First-principles data

[rigid-ion Morse (force field)] monoclinic ZrTi₃O₈ [#6]: unit cell volume = 143.6 Å³, number of formula units Z = 1
[DFT-r2SCAN] tetragonal Li₂CrSiN₄ [#82]: volume of the conventional unit cell (Z = 2) = 166.7 Å³, volume per atom = 10.42 Å³
[DFT (LDA)] orthorhombic VNiCu [#44]: unit cell volume = 65.95 Å³, number of formula units Z = 2
[r2SCAN+D3(BJ)] half-Heusler LiAuSb: unit cell volume = 253.3 Å³, number of formula units Z = 4, volume per atom = 21.11 Å³
[DFT-HSE06] ZrNi6Si4 [P-6m2]: volume of the conventional unit cell = 131.6 Å³, number of atoms in the cell = 11
[DFT-r2SCAN] triclinic Bi₄Co₃MnO₁₂ [#1]: unit cell volume (20 atoms) = 257.2 Å³
[DFT-r2SCAN] orthorhombic Ca₃IrGe₃ [#63]: volume of the unit cell = 609.8 Å³, number of formula units Z = 4, volume per atom = 21.78 Å³
[DFT-PBEsol] Ca2HfGeO6 [P4/mmm]: unit-cell volume = 120.5 Å³, number of atoms in the cell = 10
[SevenNet-l3i5 (machine-learned potential)] hexagonal W₆P₅N [#189]: unit cell volume (Z = 1) = 161.6 Å³
[DFT-PBEsol] hexagonal Li₂Ba₂BiAs [#187]: unit-cell volume (Z = 1) = 175.2 Å³
[DFT-r2SCAN] rhombohedral Hf₂ZrNi₉ [#166]: volume of the unit cell (hexagonal axes) = 455.8 Å³, number of formula units Z = 3
[DFT-r2SCAN] monoclinic La₂CoCu [#11]: unit cell volume = 189.7 Å³, number of formula units Z = 2, volume per atom = 23.71 Å³
[MACE-MPA-0 (machine-learned potential)] orthorhombic WRuIr₂O₈ [#47]: volume of the conventional unit cell = 136.3 Å³, number of atoms in the cell = 12
[DFT-r2SCAN] Li4MnNb2WO12 [P1]: volume of the unit cell = 200.8 Å³, number of atoms in the cell = 20
[DFT-PBEsol] trigonal MgHg₃Se₃Te [#156]: unit cell volume = 236.6 Å³, number of formula units Z = 1
[DFT-PBE] hexagonal GdZnSi [#194]: unit cell volume (6 atoms) = 121.0 Å³
[MACE-MPA-0 (machine-learned potential)] tetragonal ZrMoSi₆ [#123]: unit cell volume (8 atoms) = 117.0 Å³
[r2SCAN+rVV10] rhombohedral CuNiS₂ [#160]: unit cell volume (hexagonal axes) = 182.5 Å³, number of atoms in the cell = 12, volume per atom = 15.21 Å³
[DFT-r2SCAN] tetragonal Mn₃Pd [#115]: volume of the unit cell = 59.16 Å³, number of formula units Z = 1, volume per atom = 14.79 Å³
[DFT-r2SCAN] orthorhombic TiNiGe [#62]: volume of the unit cell (Z = 4) = 164.5 Å³
[PET-MAD-S 1.6 (machine-learned potential)] tetragonal WTaGe₂Si₂ [#99]: volume of the conventional unit cell (Z = 1) = 87.70 Å³, volume per atom = 14.62 Å³
[rVV10] hexagonal NbSe₂ [#194]: unit cell volume (Z = 4) = 270.6 Å³, volume per atom = 22.55 Å³
[DFT-PBEsol] CsIrSe2 [R3m]: volume of the unit cell (hexagonal axes) = 298.4 Å³, number of atoms in the cell = 12
[DFT-PBE] cubic AgTe [#225]: cell volume V (8 atoms) = 200.4 Å³
[DFT-r2SCAN] tetragonal AgAuGa₂Se₄ [#82]: volume of the conventional unit cell = 394.9 Å³, number of atoms in the cell = 16, volume per atom = 24.68 Å³
[r2SCAN+rVV10] SrCa2Bi2 [P-3m1]: unit cell volume = 187.8 Å³, number of formula units Z = 1
[DFT-r2SCAN] tetragonal Fe₂Pt₄Si [#123]: volume of the unit cell = 102.4 Å³, number of formula units Z = 1
[DFT-PBEsol] trigonal GeTe₂ [#164]: cell volume V = 80.00 Å³, number of atoms in the cell = 3
[MACE-MPA-0 (machine-learned potential)] monoclinic Ta₄VCr₂N₇ [#12]: conventional cell volume (Z = 2) = 277.2 Å³
[PBE+D3(BJ)] monoclinic VSnS₃Se [#11]: unit-cell volume (12 atoms) = 244.7 Å³
[DFT-r2SCAN] orthorhombic PbTiO₄ [#18]: cell volume V (12 atoms) = 142.9 Å³
[DFT-PBEsol] tetragonal TiNb₂Si₂ [#127]: unit cell volume (10 atoms) = 152.8 Å³